| compound | space group | functional | result |
|---|---|---|---|
| Ti2PdSn | #139 | DFT (r2SCAN) | magnitude of the Pd quadrupole coupling constant 145 MHz; highest NQR transition frequency for Pd 43.6 MHz; electric field gradient Vzz at Sn -12.0 ×10²¹ V/m²; EFG asymmetry parameter η at the Sn site 0.00 |
| TiNb2AlB8 | #191 | DFT (r2SCAN) | magnitude of the Nb quadrupole coupling constant 28.2 MHz; highest NQR transition frequency for Nb 4.70 MHz; electric field gradient Vzz at Al 0.85 ×10²¹ V/m²; EFG asymmetry parameter η at the Al site 0.00; magnitude of the Al quadrupole coupling constant 3.01 MHz; highest NQR transition frequency for Al 0.902 MHz |